First-principles data

When Hg$_2$ZnO$_3$(1 0 0) (No. 36) (5.3 Å film) is calculated with HISS, the surface electron affinity is 3.0 eV.

We ran r2SCAN on Y$_2$AuSi$_2$ (No. 127) and found that its partial DOS of Y 4d states at E$_F$ per eV and Y atom is 0.71, its partial DOS of Au 5d states at E$_F$ per eV and Au atom is 0.13 and its partial DOS of Si 3p states at E$_F$ per eV and Si atom is 0.20.

We ran r²SCAN+U on SrMg$_{14}$FeO$_{16}$ (No. 47) and found that its effective hole mass parallel to a is 12 m0 and its hole effective mass along [001] is 41 m0.

When orthopyroxene-type MnGeO$_3$ is calculated with PBEsol, the longitudinal wave velocity v$_l$ is 5.50 km/s, the transverse acoustic velocity is 2.79 km/s and the Debye temperature (Θ$_D$) is 405 K. Experimentally, it has a Debye temperature of 230 K (orthopyroxene (enstatite type), calorimetric, from heat capacity between 15.6 and 29 K). Experimentally, MnGeO3 (ilmenite structure, R-3) has a longitudinal speed of sound of 6.96 km/s (polycrystal) and a transverse speed of sound of 3.61 km/s (polycrystal).

We ran r²SCAN+rVV10 with HSE06 band edges on a hydrogen vacancy in C$_{15}$H$_{12}$Br$_2$N$_2$O$_3$ (No. 9) (site 4a at 0.25 0.03 0.76) (remark: further charges may be stable) and found that its no. of unpaired e⁻ (charge 0) is 1 and its no. of unpaired e⁻ (charge -1) is 0.00.

We ran r2SCAN on La$_2$Pt$_4$Ge$_3$As (No. 115) and found that its real relative permittivity (n² − k²) at 633 nm is -0.15 and its ε$_2$ at 633 nm is 15.

We ran r2SCAN on Cr$_5$Rh$_6$Si (No. 71) and found that its resistivity × MFP, worst axis is 34.0 ×10⁻¹⁶ Ω m².

When CuAuAl$_2$O$_4$ (No. 166) is calculated with HSE06, the calculated VBM–CBM gap is 2.2 eV.

When R-3m Y2C(0001) on Fm-3m CoSi2(111) is calculated with r²SCAN+rVV10, the W$_{sep}$ is 3.04 J/m2, the shortest nearest-neighbour distance across the interface is 2.78 Å and the V$_{CPD}$ is -1.21 eV.

We ran r2SCAN on Y$_2$Co$_3$Si (No. 194) and found that its average atomic basin volume of yttrium from Bader analysis is 14.5 Å^3, its average atomic basin volume of cobalt from Bader analysis is 15.8 Å^3 and its average atomic basin volume of silicon from Bader analysis is 19.6 Å^3.

We ran SevenNet-l3i5 (machine-learned potential) on Zr$_4$Rh$_4$Sb$_3$As (No. 215) and found that its ΔE$_f$ is -1.0 eV/atom.

When orthorhombic TmFe6Ga6 intermetallic (#71) is calculated with r2SCAN, the single-crystal elastic constant C11 is 246 GPa, the single-crystal elastic constant C12 is 60.9 GPa, the single-crystal elastic constant C13 is 88.0 GPa, the single-crystal elastic constant C22 is 270 GPa, the single-crystal elastic constant C23 is 50.4 GPa and the single-crystal elastic constant C33 is 256 GPa.